Computed values

BaO [No. 129] | r2SCAN+rVV10 | unit-cell volume: 81.80 Å³ | number of atoms in the cell: 4 | volume per atom: 20.45 Å³
InGaSb2 [No. 122] | PBE+D3(BJ) | unit-cell volume: 513.3 Å³ | number of formula units Z: 4
LaPdZnPb2 [I-4m2] | PBEsol | unit-cell volume: 240.9 Å³ | number of formula units Z: 2
La2Ir2GeSi [No. 99] | optB88-vdW | unit-cell volume: 131.1 Å³ | number of formula units Z: 1
LiInS2 [No. 8] | r2SCAN | unit-cell volume (Z = 8): 729.0 Å³
BaIn2Te2Se2 [No. 22] | r2SCAN+rVV10 | unit-cell volume (28 atoms): 965.7 Å³
K3Ti(O2)2F3 [Cmcm] | r2SCAN | unit-cell volume: 677.2 Å³ | number of atoms in the cell: 44
TiTaRe4 [No. 216] | r2SCAN | unit-cell volume (Z = 4): 388.2 Å³
Hg3Zn3S2Se4 [No. 156] | Stillinger-Weber (force field) | unit-cell volume: 292.9 Å³ | number of formula units Z: 1 | volume per atom: 24.41 Å³
KC4Bi2 [No. 11] | r2SCAN+rVV10 | unit-cell volume: 304.6 Å³ | number of formula units Z: 2
Li3Si [No. 194] | r2SCAN | unit-cell volume: 122.6 Å³ | number of formula units Z: 2
Cu6NiO4 [P21212] | PBE+U | unit-cell volume: 267.3 Å³ | number of atoms in the cell: 22